[PBEsol+DMFT] Ta2NbAsP2 (Amm2), (010) surface plane, 5.0 Å thick film: Sommerfeld parameter γ = 8.100 mJ/(mol K²)
[PBEsol+DMFT] CuPt4Ni3 (I4/mmm): Sommerfeld parameter γ = 55.248 mJ/(mol K²)
[PBEsol+DMFT] 1T-VSeS, (1+1) SL: Sommerfeld parameter γ = 9.738 mJ/(mol K²)
[PBEsol+DMFT] WNb2S4Se2 (P3m1): Sommerfeld parameter γ = 16.344 mJ/(mol K²)
[PBEsol+DMFT] Pd8Al (I4/mmm): Sommerfeld parameter γ = 23.769 mJ/(mol K²)
[PBEsol+DMFT] ZrNi4Ga (F-43m): Sommerfeld parameter γ = 18.720 mJ/(mol K²)
[PBEsol+DMFT] Zr6NiSn2 (P-62m): Sommerfeld parameter γ = 20.556 mJ/(mol K²)
[PBEsol+DMFT] Ni3Co4Pt3 (P3m1): Sommerfeld parameter γ = 181.2 mJ/(mol K²)
[PBEsol+DMFT] WTiO4 (I4_1md): Sommerfeld parameter γ = 8.520 mJ/(mol K²)
[PBEsol+DMFT] BaCuSO (Pmmm), +0.75% uniaxial deformation along [001]: Sommerfeld parameter γ = 4.576 mJ/(mol K²)
[PBEsol+DMFT] Nb2CrFeRu2 (C2/m): Sommerfeld parameter γ = 20.706 mJ/(mol K²)
[PBEsol+DMFT] MnFePtAl3 (I4/mmm): Sommerfeld parameter γ = 51.762 mJ/(mol K²)
[PBEsol+DMFT] Fe2CoIr6 (P-31m): Sommerfeld parameter γ = 65.700 mJ/(mol K²)
[PBEsol+DMFT] HfTaNi2Ge4 (P4mm): Sommerfeld parameter γ = 21.264 mJ/(mol K²)
[PBEsol+DMFT] VPt7 (I4/mmm), (100) surface plane, 3.9 Å thick film: Sommerfeld parameter γ = 21.400 mJ/(mol K²)
[PBEsol+DMFT] Ti3Al (P6_3/mmc), strained +5.4% in shear between [1-100] and [0001]: Sommerfeld parameter γ = 7.284 mJ/(mol K²)
[PBEsol+DMFT] Sc4ZrTiIn6 (I4/mmm): Sommerfeld parameter γ = 34.27 mJ/(mol K²)
[PBEsol+DMFT] Ti6Si2BC (C2/m), -1% (001) biaxial strain: Sommerfeld parameter γ = 18.71 mJ/(mol K²)
[PBEsol+DMFT] TiHg, thin film exposing the (101) face, ≈14-Å-thick layer: Sommerfeld parameter γ = 12.186 mJ/(mol K²)
[PBEsol+DMFT] ZrVW2 (P4/mmm): Sommerfeld parameter γ = 12.152 mJ/(mol K²)
[PBEsol+DMFT] PdCuSn (I4/mmm), (001) surface plane, 20.3 Å thick film: Sommerfeld parameter γ = 3.321 mJ/(mol K²)
[PBEsol+DMFT] VMo3Se5Te3 (P3m1): Sommerfeld parameter γ = 28.26 mJ/(mol K²)
[PBEsol+DMFT] Sc4RhAu2Ga (R-3m), under an applied pressure of 4.5 GPa: Sommerfeld parameter γ = 11.944 mJ/(mol K²)
[PBEsol+DMFT] ZrIrCo4 (F-43m), +0.5% uniaxial deformation along [001]: Sommerfeld parameter γ = 95.10 mJ/(mol K²)